DFT results

Q: What does HSEsol give for TaNb2Au6Al3 [Cmmm]?
A: The computed electronic band gap is 0.0 eV.

Q: What does r²SCAN+rVV10 give for RbAgSb2S4 [C2/c]?
A: The E above hull is 10 meV/atom, the cohesive energy (E_coh) is 3.30 eV atom⁻¹, the crystallographic density D_x is 4.21 g cm⁻³ and the spin-orbit-corrected formation energy per atom is -0.555 eV atom⁻¹.

Task: estimate the r²SCAN and PBEsol+U result for YZr4O9 [P1].
Answer: frequency of the highest polar LO mode 677 1/cm

Q: What does SevenNet-l3i5 (machine-learned potential) give for Ba2RuZnN [P4/mmm] (remark: doubtful: it relaxed to a cell whose proportions differ from the given one's by over 8%)?
A: The formation energy from the elements is -0.2 eV atom⁻¹.

Q: What does r2SCAN give for Sc3MgRu2 [P4/mmm]?
A: The DOS at the Fermi level is 0.60 per eV per atom.

Task: estimate the r2SCAN result for Nb3Se4 [P6_3/m].
Answer: formation energy from the elements -1.0 eV atom⁻¹

Task: estimate the r2SCAN result for ReGe [P2_13] (on the lattice of ReSi).
Answer: N(E) within ~0.2 eV of E_F 0.616 states/eV per atom

Q: What does HISS give for FeAu4Cu3 [Pmmm] (remark: doubtful: it relaxed to a cell whose proportions differ from the given one's by over 8%)?
A: The N(E) within ~0.2 eV of E_F is 0.228 states/eV per atom, the spin polarization near E_F is 0.81 % and the maximum site-projected spin moment is 3.485 μ_B.

Task: estimate the r2SCAN result for K3VO4·7H2O [P2_1].
Answer: occupation n_3p per K atom 6.0, VBM-referenced center of mass of the occupied K 3p partial DOS -11.17 eV, occupation n_3d per V atom 3.0, VBM-referenced center of mass of the occupied V 3d partial DOS -2.21 eV, occupation n_2p per O atom 5.0 and VBM-referenced center of mass of the occupied O 2p partial DOS -2.49 eV

Q: What does r²SCAN+U give for Li2AgNiF6 [P1]?
A: The electron DOS mass m_de is 3.9 mₑ, the CB effective density of states at 300 K is 2e+20 cm⁻³, the energy of the opposite-spin conduction band minimum above the CBM is 3.87 eV, the effective mass of a hole (m*_h) is 2.8 mₑ, the effective hole mass for density of states calculations is 2.5 mₑ and the 300 K effective density of valence-band states N_V is 9.7e+19 cm⁻³.

Task: estimate the HSE06+D3(BJ) result for NaCdI3 [C2/m] (on the lattice of AgCdI3).
Answer: softest optical mode frequency at q = 0 (negative if unstable) -35.18 1/cm

Q: What does r²SCAN with the gap of HSE06, with independent particles give for 3R-MoSeS?
A: The film k at 365 nm is 2.33 and the refractive index n of the film at 365 nm is 3.91.

Q: What does r2SCAN give for CsCl-type GdZn?
A: The R at λ = 450 nm is 51 %, the R at λ = 550 nm is 57 %, the R at λ = 633 nm is 53 % and the R at λ = 650 nm is 53 %.

Task: estimate the r2SCAN result for YPd4Sn3 [Pm].
Answer: ρλ figure of merit along the worst transport axis 22.0 ×10⁻¹⁶ Ω m²

Task: estimate the r2SCAN result for Pr2WN4 [Fddd].
Answer: hole effective mass along b 1.4 mₑ, m_h* along c 1.4 mₑ and hole effective mass along a 1.5 mₑ

Q: What does PBEsol give for SnSe2 [I-42d]?
A: The strong-absorption edge at α = 10 × 10⁴ cm⁻¹ is 1.711 eV, the spectral reflectance at 589 nm is 36.78 %, the refractive index at 589 nm is 3.283, the extinction coefficient κ (λ = 589 nm) is 1.558, the refractive index at 193 nm is 1.448 and the extinction coefficient κ (λ = 193 nm) is 2.031.
As measured, SnSe2 (P-3m1) has a refractive index of 2.88 (at 589 nm, least principal value).